Computed values

Calculations on Sn2Ta2O7 (Fd-3m) with DFT-r2SCAN yield a net moment per formula unit of 0.00 μB.

Calculations on Mo3 Re2 Si16 W3 (Pmmm) with DFT-r2SCAN yield a total magnetic moment of 0.00 μB per formula unit.

With DFT-HSE06, we obtain for Ga3 In1 O6 (Cm) a net magnetic moment of 0.00 μB per formula unit.

With DFT-r2SCAN, we obtain for Bi1 Na1 O5 Si1 (Pnma) a magnetic moment per formula unit of 0.00 μB.

With HSEsol, we obtain for Mg2 S3 Zn1 (Cc) a magnetic moment of 0.00 μB per formula unit.

Calculations on F2 O1 Sn1 (Cmcm) with r2SCAN+rVV10 yield a net magnetic moment of 0.00 μB per formula unit.

Calculations on Sr3Sb2Te2S4 (R-3m) with r2SCAN+rVV10 yield a total magnetic moment of 0.00 μB per formula unit.

With r2SCAN+rVV10, we obtain for Ce3 S8 Sc1 Tl3 (R-3m) a net moment of 0.00 μB/formula unit.